With DFT-r2SCAN, we obtain for TiVSn [I4/mmm] an elastic constant (C11) of 120 GPa, an elastic constant (C12) of 108 GPa, an elastic constant (C13) of 71.9 GPa, an elastic constant (C33) of 217 GPa, an elastic constant (C44) of 38.7 GPa and an elastic constant (C66) of 122 GPa. With DFT-r2SCAN, we obtain for PtS [P42/m] an elastic constant (C11) of 235 GPa, an elastic constant (C12) of 120 GPa, an elastic constant (C13) of 114 GPa, an elastic constant (C33) of 266 GPa, an elastic constant (C44) of 47.9 GPa and an elastic constant (C66) of 63.9 GPa. With DFT-r2SCAN, we obtain for Mg2Ni3As [R-3m] an elastic constant (C11) of 222 GPa, an elastic constant (C12) of 74.0 GPa, an elastic constant (C13) of 80.7 GPa, an elastic constant (C33) of 278 GPa, an elastic constant (C44) of 61.5 GPa and an elastic constant (C14) of 9.8 GPa. Calculations on BaBi3 [C2/m] with r2SCAN+rVV10 yield an elastic constant (C11) of 47.3 GPa, an elastic constant (C12) of 24.0 GPa, an elastic constant (C13) of 19.7 GPa, an elastic constant (C22) of 54.4 GPa, an elastic constant (C23) of 14.8 GPa and an elastic constant (C33) of 58.5 GPa. Calculations on Ba4Au3Sn [Pmm2] with DFT-r2SCAN yield an elastic constant (C11) of 41.0 GPa, an elastic constant (C12) of 26.4 GPa, an elastic constant (C13) of 29.1 GPa, an elastic constant (C22) of 51.1 GPa, an elastic constant (C23) of 21.1 GPa and an elastic constant (C33) of 45.0 GPa. With DFT-r2SCAN, we obtain for Ba2Mg3Si4 [C2/m] an elastic constant (C11) of 106 GPa, an elastic constant (C12) of 25.2 GPa, an elastic constant (C13) of 24.8 GPa, an elastic constant (C22) of 107 GPa, an elastic constant (C23) of 23.9 GPa and an elastic constant (C33) of 119 GPa. With r2SCAN+rVV10, we obtain for SiTe2 (silicon ditelluride) [P21/c] an elastic constant (C44) of 14.9 GPa, an elastic constant (C55) of 1.8 GPa, an elastic constant (C66) of 13.2 GPa, an elastic constant (C15) of 0.7 GPa, an elastic constant (C25) of 0.6 GPa and an elastic constant (C35) of -1.4 GPa. With r2SCAN+rVV10, we obtain for Mn(O2)F4 [P-1] an elastic constant (C11) of 152 GPa, an elastic constant (C12) of 20.1 GPa, an elastic constant (C13) of 11.7 GPa, an elastic constant (C22) of 30.3 GPa, an elastic constant (C23) of 10.9 GPa and an elastic constant (C33) of 19.4 GPa. With r2SCAN+rVV10 and r2SCAN, we obtain for Cu(C4H4N2)(SCN) [P21] an elastic constant (C46) of -2.9 GPa. Calculations on Mg8Pt [I4/mmm] with DFT-r2SCAN yield an elastic constant (C11) of 68.1 GPa, an elastic constant (C12) of 31.1 GPa, an elastic constant (C13) of 50.2 GPa, an elastic constant (C33) of 59.0 GPa, an elastic constant (C44) of 54.4 GPa and an elastic constant (C66) of 39.8 GPa. With r2SCAN+rVV10, we obtain for C12H13CdNO6S2 [P21] an elastic constant (C44) of 7.4 GPa, an elastic constant (C55) of 5.2 GPa, an elastic constant (C66) of 2.8 GPa, an elastic constant (C15) of 0.5 GPa, an elastic constant (C25) of 0.4 GPa and an elastic constant (C35) of 0.3 GPa. With DFT-r2SCAN, we obtain for Na3CaB5O10 [P-1] an elastic constant (C11) of 53.4 GPa, an elastic constant (C12) of 39.4 GPa, an elastic constant (C13) of 42.2 GPa, an elastic constant (C22) of 75.0 GPa, an elastic constant (C23) of 45.5 GPa and an elastic constant (C33) of 125 GPa.